Q: What does DD-r²SCANH with spin-orbit coupling give for 2H-MoS2 (space group P63/mmc)?
A: The calculated band gap is 1.42 eV.

Task: estimate the r²SCAN+rVV10 result for cubic ZrRu(100) with a cubic TaC(100) overlayer, coincidence cell 4.
Answer: work of separation 3.58 J/m^2, minimum interfacial distance 2.09 Å and work function difference (TaC minus ZrRu) -0.289 eV

Task: estimate the r²SCAN+U+rVV10 result for Ni2CoBr6 (space group C2/m, no. 12).
Answer: hole effective mass along the b axis 1.5 m_e and m*_h (26° off [101]) 1.9 m_e

Task: estimate the r2SCAN result for BaIr4Si4 (space group I4/m).
Answer: shear modulus G 62.0 GPa, Young's modulus (Y) 166 GPa, transverse contraction ratio 0.34, density 10.7 g/cc, bulk modulus −V(∂P/∂V) 169 GPa and elastic anisotropy (universal index) 0.22

Task: estimate the r2SCAN result for La6NiAl2 (space group P-62m, no. 189).
Answer: V_zz at the Ni nucleus 7.00 ×10²¹ V/m², asymmetry parameter of the electric field gradient at Ni 0.00, Ni quadrupolar coupling magnitude 27.4 MHz, highest-frequency Ni NQR line 13.7 MHz, V_zz at the Al nucleus 2.35 ×10²¹ V/m² and asymmetry parameter of the electric field gradient at Al 0.00

Q: What does r²SCAN+rVV10 give for R-3 CaSnO3(10-14) on I-42d CuInS2(110), fit 2?
A: The work of separation is 1.06 J/m^2, the minimum interfacial distance is 2.08 Å and the interface dipole is -0.340 eV.

Task: estimate the r2SCAN result for the (11-1) surface of Ta3W5Mo4 (space group C2/m, no. 12).
Answer: surface formation energy 3.23 J/m^2

Task: estimate the HSE06 + spin-orbit coupling result for the junction between Cd0.9375Mg0.0625S and Hg0.6875Zn0.3125S0.25Se0.75 (substrate: InP(001)).
Answer: conduction band offset of Hg0.6875Zn0.3125S0.25Se0.75 with respect to Cd0.9375Mg0.0625S -0.835 eV, valence band offset of Cd0.9375Mg0.0625S with respect to Hg0.6875Zn0.3125S0.25Se0.75 -0.851 eV, calculated band gap E_g of Cd0.9375Mg0.0625S 2.203 eV and calculated band gap E_g of Hg0.6875Zn0.3125S0.25Se0.75 0.516 eV